DFT results

According to r2SCAN, uklonskovite (NaMg(SO4)F·2H2O) has a magnitude of the Mg quadrupole coupling constant of 4.72 MHz, a frequency of the uppermost Mg NQR line of 1.31 MHz, an electric field gradient Vzz at S of -1.94 ×10²¹ V/m², an asymmetry parameter η of the S EFG tensor of 0.43, a magnitude of the S quadrupole coupling constant of 3.26 MHz and a frequency of the uppermost S NQR line of 1.68 MHz.
At the r2SCAN+rVV10 level, 2H β-gallium selenide (at 300 K) shows a median group velocity of heat-carrying phonons along the direction of highest thermal conductivity of 1.8 km s⁻¹ and a median τ of heat-carrying phonons along the κ_max direction of 50 ps.
At the r2SCAN with HSE06 band edges level, CoGa3/Ge (100) (remark: this method failed its lab check) shows an n-type Schottky barrier of 0.49 eV and a p-type Schottky barrier of 0.16 eV.
At the PBE0 level, Ge on Al's site next to Zn on Al's site in α-Al2O3 [R-3c] shows a (+2/+1) level relative to the valence band maximum of 0.46 eV, a (+1/0) level relative to the valence band maximum of 0.80 eV and a (0/-2) level relative to the valence band maximum of 6.51 eV.
According to r2SCAN+rVV10, P-3m1 Nd2O2Se(0001) on Fm-3m SnTe(111) has a W_sep of 0.31 J/m2, a shortest film–substrate distance of 2.30 Å and an interface dipole Δ of -0.56 eV.
According to r2SCAN+rVV10, AgAlMg2Te4 (102) [#121] has a VBM depth below vacuum of 5.64 eV.
At the r2SCAN+rVV10 level, IrMn2Te6 [#162] (remark: metallic, and in good metals electrons carry most of the heat) shows a Pugh's ratio B/G of 2.29, a longitudinal wave velocity of 2.93 km s⁻¹, a transverse wave speed cT of 1.54 km s⁻¹, a vm of 1.72 km s⁻¹, a Debye temperature of 173 K and a κL,min of 0.38 W/m·K.
According to r2SCAN+rVV10, CdCu2GeSe2Te2 [#5] has a G of 23.3 GPa, an elastic modulus of 62.0 GPa, a Poisson's coefficient ν of 0.33, a theoretical density of 5.93 g cm⁻³, a bulk modulus of 60.3 GPa and an AU of 0.90.